Compound & Symmetry & Functional & r2SCAN BTE coherent share of κ_lat at room temperature [%] & Ratio of largest to smallest principal lattice thermal conductivity at room temperature from the phonon Boltzmann equation at the r²SCAN level & Lowest principal lattice thermal conductivity at room temperature from the phonon Boltzmann equation with r2SCAN force constants [W/m-K] & r2SCAN BTE mode-averaged phonon linewidth normalized by frequency at room temperature [%] & r²SCAN-calculated mean κ_ph at room temperature [W/m-K] \\
\hline
Sr6CdZr(BO3)6 & R-3 & Boltzmann equation in r2SCAN & 31.90 & 1.17 & 1.38 & 4.11 & 1.46 \\